Simulation summary

BaAl4Sb2O12 (I4/m) by r²SCAN shifted to the HSE06 gap -> real part of the refractive index at 589 nm with the electric field perpendicular to c 1.80, nc(589 nm) 1.83
ErDyO2Te (P21/m) by r²SCAN shifted to the HSE06 gap -> RI (589 nm, ⊥ bc plane) 2.41, RI at 589 nm (along b) 2.48, nc(589 nm) 2.60
Ba3BiN (P63/mmc) by r²SCAN shifted to the HSE06 gap + spin-orbit coupling -> real part of the refractive index at 589 nm with the electric field perpendicular to c 3.63, nc(589 nm) 3.77
LiTl2SrBr5 (Cmc21) by r²SCAN+rVV10 shifted to the HSE06 gap -> n (E ∥ a, λ = 589 nm) 2.10, RI at 589 nm (along b) 2.05, nc(589 nm) 2.03
RaPbB2O6 (R-3) by r²SCAN shifted to the HSE06 gap -> real part of the refractive index at 589 nm with the electric field perpendicular to c 1.93, nc(589 nm) 1.81
InBi2O4Cl (P4/mmm) by r²SCAN shifted to the HSE06 gap -> real part of the refractive index at 589 nm with the electric field perpendicular to c 2.34, nc(589 nm) 2.26
SrPb2S3 (Immm) by r²SCAN+rVV10 shifted to the HSE06 gap -> n (E ∥ a, λ = 589 nm) 3.29, RI at 589 nm (along b) 4.00, nc(589 nm) 3.33
Cr2Cs3H9 (P63/mmc) by r²SCAN shifted to the HSE06 gap -> real part of the refractive index at 589 nm with the electric field perpendicular to c 1.69, nc(589 nm) 1.80
RhPdLa2O6 (C2/m) by r²SCAN shifted to the HSE06 gap -> n (E ∥ a, λ = 589 nm) 2.67, index of refraction at 589 nm for light polarized perpendicular to the ab-plane 3.39, RI at 589 nm (along b) 3.79
CoNiLa3SrO8 (Pm) by r²SCAN+U shifted to the HSE06 gap -> index of refraction at 589 nm for light polarized perpendicular to the ab-plane 2.18, RI at 589 nm (along b) 2.70, n (E ∥ a, λ = 589 nm) 2.81
CrMnKSe3 (P21/m) by r²SCAN shifted to the HSE06 gap -> index of refraction at 589 nm along a principal axis tilted 21° from a 2.59, RI at 589 nm (along b) 3.09, refractive index at 589 nm at 43° to the c axis 3.37
PbBiO5P (P-1) by r²SCAN shifted to the HSE06 gap + spin-orbit coupling -> refractive index at 589 nm at 50° to the c axis 2.07, principal refractive index at 589 nm (40° from b) 2.09, index of refraction at 589 nm along a principal axis tilted 35° from a 2.14
ULaCa2S6 (R3) by r²SCAN+rVV10 shifted to the HSE06 gap -> real part of the refractive index at 589 nm with the electric field perpendicular to c 2.43, nc(589 nm) 2.44
barium bromophosphate (Ba5(PO4)3Br) (P63/m) by r²SCAN shifted to the HSE06 gap -> real part of the refractive index at 589 nm with the electric field perpendicular to c 1.74, nc(589 nm) 1.75
CsCeHgS3 (Cmcm) by r²SCAN+rVV10 shifted to the HSE06 gap -> n (E ∥ a, λ = 589 nm) 2.16, RI at 589 nm (along b) 2.06, nc(589 nm) 2.22
Li2In2GeSe6 (Cc) by r²SCAN+rVV10 shifted to the HSE06 gap -> RI at 589 nm (along b) 2.59, index of refraction at 589 nm along a principal axis tilted 16° from a 2.65, refractive index at 589 nm at 36° to the c axis 2.68